r2SCAN+U gives monoclinic CoV$_{2}$O$_{10}$P$_{2}$ in P2$_{1}$/c an elastic constant (C11) of 279 GPa, an elastic constant (C12) of 79.2 GPa, an elastic constant (C13) of 70.9 GPa, an elastic constant (C22) of 168 GPa, an elastic constant (C23) of 70.2 GPa and an elastic constant (C33) of 125 GPa.

DFT (r2SCAN) gives rhombohedral ZnW$_{2}$C in R$\bar{3}$m a bulk modulus of 227 GPa.

r2SCAN and HSE06 gives triclinic Y$_{11}$Gd$_{5}$O$_{24}$ in P1 (remark: signs depend on the cell's orientation) a piezoelectric stress coefficient (e21) of -0.02 C/m², a piezoelectric stress coefficient (e22) of -0.04 C/m², a piezoelectric stress coefficient (e23) of -0.02 C/m², a piezoelectric stress coefficient (e24) of 0.00 C/m², a piezoelectric stress coefficient (e25) of 0.00 C/m² and a piezoelectric stress coefficient (e26) of 0.01 C/m².

DFT-PBEsol predicts that monoclinic Co$_{2}$Fe$_{5}$ in C2/m (+1.5% uniaxial strain parallel to [010]) has a net magnetic moment of 2.3 μB/atom.